Simulation summary

Q: What does r²SCAN give for Rh2Ir in P63/mmc?
A: The width of the hyperbolic range of photon energy is 0.00 eV, the chroma C* is 2, the lightness L* is 91, the redness a* is -1, the yellowness b* is 2 and the least plasma energy over polarisations is 6.97 eV.

Q: What does r²SCAN give for PrZnSn in P6₃/mmc, #194?
A: The width of the hyperbolic range of photon energy is 0.05 eV, the chroma C* is 4, the lightness L* is 75, the redness a* is 3, the yellowness b* is -2 and the least plasma energy over polarisations is 1.39 eV.

Task: estimate the r²SCAN result for Li2PtIn in P4/nmm.
Answer: width of the hyperbolic range of photon energy 0.00 eV, chroma C* 10, lightness L* 85, redness a* 0.00, yellowness b* 10 and least plasma energy over polarisations 3.98 eV

Q: What does r²SCAN give for Hg2Cd in I4/mmm?
A: The width of the hyperbolic range of photon energy is 0.00 eV, the chroma C* is 9, the lightness L* is 89, the redness a* is 1, the yellowness b* is 9 and the least plasma energy over polarisations is 7.36 eV.

Q: What does r2SCAN+rVV10 give for Sn₅SbTe₄ in I4/mmm, #139?
A: The width of the hyperbolic range of photon energy is 0.00 eV, the chroma C* is 4, the lightness L* is 88.6, the redness a* is 4, the yellowness b* is 0.0 and the least plasma energy over polarisations is 2.49 eV.

Q: What does r²SCAN give for Mn₃Al₅ in I4/mmm, #139?
A: The width of the hyperbolic range of photon energy is 0.00 eV, the chroma C* is 3, the lightness L* is 80, the redness a* is -1, the yellowness b* is 3 and the least plasma energy over polarisations is 3.47 eV.